Calculated properties

HSE06 gives a (101) slab of scheelite-type LiBiF4 (film thickness 9.6 Å) a surface energy γ of 0.47 J m⁻².

r2SCAN predicts that a (001) slab of orthorhombic SrRh2O4 (Pmmn, no. 59) (terminated by half a layer of Rh over Sr) has a surface energy γ of 1.62 J m⁻².

r2SCAN gives a (110) slab of cubic BaPdSi (P2_13, no. 198) a surface energy γ of 0.88 J m⁻².

r2SCAN predicts that a (20-21) slab of hexagonal YMgPd (P-62m, no. 189) has a surface energy γ of 1.13 J m⁻².

r2SCAN gives a (321) slab of tetragonal MnFe8 (I4/mmm, no. 139) a surface energy γ of 2.57 J m⁻².

r2SCAN predicts that a (20-21) slab of hexagonal diamond Si (P6_3/mmc, no. 194) has a surface energy γ of 1.43 J m⁻². In experiments on Si (Fd-3m), the surface energy is 1.23 J/m² ({111} implied).

r2SCAN gives a (010) slab of orthorhombic Pt3InSn5 (Imm2, no. 44) a surface energy γ of 0.71 J m⁻².

r²SCAN+U predicts that a (201) slab of ludwigite-type Ni2AlO2(BO3) (remark: may be polar) has a surface energy γ of 1.44 J m⁻².

r2SCAN gives a (100) slab of Ti2Ni-type Mg2Pd a surface energy γ of 1.14 J m⁻².

r2SCAN predicts that a (101) slab of tetragonal RbSn (I4_1/acd, no. 142) has a surface energy γ of 0.23 J m⁻².

r2SCAN predicts that the (10-12) surface of HfTi2 (P6/mmm) has a surface energy γ of 2.12 J m⁻².

r2SCAN gives a (10-11) slab of trigonal BaMg2P2 (P-3m1, no. 164) a surface energy γ of 0.52 J m⁻².